Calculated properties

With r2SCAN+SOC, we obtain for holes in rubidium lithium sulfide RbLiS (space group #129) a S at carrier concentration 1e+18 cm⁻³ and T = 300 K of 608 μV K⁻¹, a S at carrier concentration 1e+19 cm⁻³ and T = 300 K of 412 μV K⁻¹, a S at carrier concentration 1e+20 cm⁻³ and T = 300 K of 235 μV K⁻¹ and a S at carrier concentration 1e+21 cm⁻³ and T = 300 K of 108 μV K⁻¹. With r2SCAN+SOC, we obtain for holes in TlIn3S5 (space group C2/m) a S at carrier concentration 1e+18 cm⁻³ and T = 300 K of 610 μV K⁻¹, a S at carrier concentration 1e+19 cm⁻³ and T = 300 K of 412 μV K⁻¹, a S at carrier concentration 1e+20 cm⁻³ and T = 300 K of 214 μV K⁻¹ and a S at carrier concentration 1e+21 cm⁻³ and T = 300 K of 62 μV K⁻¹.